Computed values

- Ra₂As₂O₇ in P1̄: DFT (r2SCAN) unit cell volume 780.6 Å³, number of formula units Z 4
- In3NSb2 in I-4m2: DFT-PBEsol unit cell volume 323.0 Å³, number of atoms in the cell 12